First-principles data

At the r2SCAN+D4 level, Cu2ICl (P-4m2) shows a unit cell volume (4 atoms) of 91.22 Å³ and a volume per atom of 22.81 Å³.

According to r2SCAN+rVV10, S$_8$Tl$_4$TmY$_3$ (R-3m) has a unit cell volume (hexagonal axes, 48 atoms) of 1226 Å³.

At the r2SCAN0 level, tetragonal P$_2$Zn$_3$ shows a unit cell volume (Z = 8) of 734.4 Å³ and a volume per atom of 18.36 Å³.

According to PET-MAD-S 1.6 (machine-learned potential), Cd$_5$S$_3$Se$_2$ (R3m) has a unit cell volume (hexagonal axes) of 800.4 Å³, a number of formula units Z of 3 and a volume per atom of 26.68 Å³.